Calculated properties

crystal, space group, system, functional, remark, result
amorphous S0.61Sb0.21Si0.18, -, -, r²SCAN+rVV10, a learned potential made the glass, ρ 2.95 g/cm³
K3GaP2O8, C2/m, -, DFT (r2SCAN), -, mass density 3.413 g/cm³; average nearest-neighbor distance 1.820 angstrom; lattice constant a 8.975 angstrom; lattice parameter b 5.269 angstrom; cell length c 7.758 angstrom; β angle of the conventional unit cell 90.56 degrees
Li25CaBi9, P6_3/mcm, -, r²SCAN+rVV10, -, mass density 4.66 g/cm³; energy above the lowest-energy combination of other phases 22 meV/atom; cohesive energy 2.50 eV atom⁻¹
NdScTe3, C2/m, no spin, r²SCAN+rVV10, -, mass density 6.13 g/cm³
amorphous Sb40Se46Te14, -, -, r²SCAN+rVV10, a learned potential made the glass, ρ 5.350 g/cm³; Young's modulus 17.3 GPa; mean coordination 2.56; average distance between bonded atoms 2.704 angstrom; energy of formation ΔEf -0.151 eV atom⁻¹
Tl2Ag2GeTe4, P2/c, -, r²SCAN+rVV10, -, mass density 7.51 g/cm³; energy above the lowest-energy combination of other phases 141 meV/atom; cohesive energy 2.85 eV atom⁻¹; D(EF) 0.26 per eV per atom
YGa2, P6/mmm, -, DFT (r2SCAN), -, mass density 6.07 g/cm³; energy above the lowest-energy combination of other phases -63 meV/atom; cohesive energy 4.04 eV atom⁻¹; D(EF) 0.36 per eV per atom
AgAsO2, C2, -, DFT (r2SCAN), -, mass density 5.35 g/cm³; energy above the lowest-energy combination of other phases 53 meV/atom; cohesive energy 3.74 eV atom⁻¹
La2Te2S, R-3m, -, HSE06+D3, -, mass density 5.268 g/cm³; average nearest-neighbor distance 3.090 angstrom; lattice constant a 4.469 angstrom; cell length c 30.89 angstrom; average distance from the La site to its 6 nearest neighbors 3.104 angstrom
CuCrTiO4, Cm, -, r²SCAN+U, -, mass density 4.95 g/cm³; energy above the lowest-energy combination of other phases 47 meV/atom
Fe2SiO3Se, Pbcm, -, r²SCAN+rVV10, -, mass density 4.71 g/cm³; energy above the lowest-energy combination of other phases 125 meV/atom; cohesive energy 5.42 eV atom⁻¹
amorphous As0.42Te0.4Ge0.18, -, -, r²SCAN+rVV10, a learned potential made the glass, ρ 5.16 g/cm³
CaScIO6, P-31c, -, DFT (r2SCAN), -, mass density 4.27 g/cm³; energy above the lowest-energy combination of other phases -34 meV/atom; cohesive energy 4.79 eV atom⁻¹
"amorphous silicon aluminum oxynitride (Al/(Si+Al) = 0.4, N/(N+O) = 0.16)", -, -, r²SCAN+rVV10, a learned potential made the glass, ρ 2.681 g/cm³; Young's modulus 118.938 GPa; average number of nearest neighbors per cation 4.142; average distance between bonded atoms 1.719 angstrom; energy of formation ΔEf -2.675 eV atom⁻¹
Hf2ZnN, Cmcm, -, DFT (r2SCAN), -, mass density 12.11 g/cm³; energy above the lowest-energy combination of other phases 41 meV/atom; cohesive energy 5.84 eV atom⁻¹; D(EF) 0.39 per eV per atom
CuNbO3, C2/m, -, r²SCAN+U, -, mass density 4.94 g/cm³; energy above the lowest-energy combination of other phases 23 meV/atom